* RuZr4 [#166]: r²SCAN unit-cell volume (hexagonal axes, 15 atoms) 308.4 Å³
* NiFe3Ir3 [#63]: r²SCAN (remark: doubtful) unit cell volume (28 atoms) 358.8 Å³
* Rh2TiHfBa2P4 [#21]: r²SCAN-L unit cell volume 429.0 Å³, number of formula units Z 2
* HfMoRu [Pnma]: r²SCAN volume of the unit cell 212.9 Å³, number of formula units Z 4, volume per atom 17.74 Å³
* In5Ga2P7 [#44]: r²SCAN volume of the unit cell 674.8 Å³, number of atoms in the cell 28
* RuPt3 [Cmmm]: PET-MAD-S 1.6 (machine-learned potential) volume of the conventional unit cell (Z = 2) 118.3 Å³
* ZnMgSr2 [#123]: PBEsol unit cell volume 125.8 Å³, number of formula units Z 1
* BiMg [#19]: r²SCAN+rVV10 unit-cell volume (Z = 8) 475.5 Å³
* LaSc3Ni8 [P3m1]: r²SCAN cell volume (Z = 1) 170.3 Å³
* Zr4Al2CO [P-3m1]: PBEsol volume of the conventional unit cell 131.3 Å³, number of atoms in the cell 8, volume per atom 16.41 Å³
* Zn2TlKAs2 [#164]: r²SCAN unit cell volume (Z = 1) 155.2 Å³
* AlSnAsSe [#123]: r²SCAN unit cell volume 89.75 Å³, number of atoms in the cell 4, volume per atom 22.44 Å³
* ZrTiSi2 [Pmn21]: PBE unit cell volume 130.8 Å³, number of formula units Z 2
* Pt2MoSe4STe [#1]: rev-vdW-DF2 unit cell volume 202.7 Å³, number of atoms in the cell 9
* RbCl3 [#139]: PBEsol unit cell volume 210.1 Å³, number of atoms in the cell 8, volume per atom 26.26 Å³
* In4PN2Sb [#82]: PBEsol volume of the conventional unit cell (16 atoms) 343.2 Å³, volume per atom 21.45 Å³
* MoRu4NbC6 [#187]: PET-OMat-S (machine-learned potential) conventional cell volume 121.9 Å³, number of atoms in the cell 12, volume per atom 10.16 Å³
* HgPb2Te3 [#164]: LDA cell volume (6 atoms) 180.6 Å³
* HfGeO4 [Cmmm]: SCAN cell volume V (12 atoms) 130.4 Å³
* Co2Ta2Ti3 [#12]: r²SCAN volume of the unit cell 214.6 Å³, number of formula units Z 2
* ZrMgNa2S4 [#10]: r²SCAN conventional cell volume (8 atoms) 160.2 Å³, volume per atom 20.03 Å³
* Tl2Mg(SO4)2·6H2O [#14]: r²SCAN cell volume V 677.0 Å³, number of atoms in the cell 62
* Al7Ga8ScAg16Se32 [#82]: HSEsol unit cell volume (Z = 2) 3107 Å³
* Bi3In2Ba3Sb [#8]: r²SCAN cell volume (Z = 2) 695.1 Å³